First-principles data

We ran r²SCAN on Ca2Ni6AlSi (R-3) and found that its magnitude of the Ni quadrupole coupling constant is 12.7 MHz, its highest pure quadrupole resonance frequency of nickel is 6.89 MHz, its EFG Vzz (Al) is -4.17 ×10²¹ V/m², its EFG asymmetry parameter η at the Al site is 0.00, its magnitude of the Al quadrupole coupling constant is 14.8 MHz and its highest pure quadrupole resonance frequency of aluminum is 4.44 MHz.
When orthorhombic MnPt2Zn2 (Cmmm, orthorhombic) is calculated with r²SCAN, the magnitude of the Zn quadrupole coupling constant is 9.68 MHz and the highest pure quadrupole resonance frequency of zinc is 2.63 MHz.
We ran r2SCAN+U on tetragonal Ca2NiF6 (P42/mnm, tetragonal) and found that its magnitude of the Ni quadrupole coupling constant is 2.81 MHz and its highest pure quadrupole resonance frequency of nickel is 1.43 MHz.